DFT results

monoclinic lithium vanadium nitride LiV₂N₃ (C2/m) by PBEsol+DMFT at 600 K, paramagnetic => effective mass enhancement from dynamical mean-field theory 1.27, DMFT Sommerfeld coefficient per mole of formula units 8.4 mJ/(mol K²), instantaneous on-site magnetic moment m_inst (DMFT) 1.657 μB, long-lived local magnetic moment (DMFT) 0.19 μB, DMFT gap in the paramagnetic phase 0.0 eV
beta-KBiS₂ by HSE06+SOC => Seebeck coefficient S (undoped, DOS scattering, 900 K) -804 uV/K
cubic tungsten iron silicide WFeSi (F-43m) by r2SCAN => shear modulus of elasticity 136 GPa, E-modulus 347 GPa
orthorhombic Nd₃N₂SeBr (Pnma) by r2SCAN+rVV10 => effective hole mass parallel to b 0.86 m₀, effective mass of holes in the c direction 7.1 m₀, m*_h,a 7.7 m₀